Q: What does r2SCAN+rVV10 with HSE06 band edges give for Be(0001)/MgO(110)?
A: The n-type Schottky barrier height is 2.76 eV.

Q: What does r2SCAN with hybrid band edges give for the 1L-MoS2–AlN0.78O0.33 interface (remark: a learned potential made the glass; this method failed its lab check)?
A: The conduction band offset (insulator relative to the semiconductor) is 1.55 eV and the valence band offset (barrier for holes) is 0.725 eV.

Task: estimate the r2SCAN+rVV10 with HSE06 band edges result for Cmcm YGe3(010) on F-43m BN(100) (remark: this method failed a lab check: a barrier's change between two metals on one substrate).
Answer: n-type Schottky barrier height 2.08 eV and p-type Schottky barrier height 3.71 eV

Q: What does r2SCAN+rVV10 with HSE06 band edges give for a D03 Fe3Al(110) contact on orthorhombic LiC(101) (remark: this method failed a lab check: a barrier's change between two metals on one substrate)?
A: The n-type Schottky barrier height is 0.28 eV and the p-type Schottky barrier height is 4.36 eV.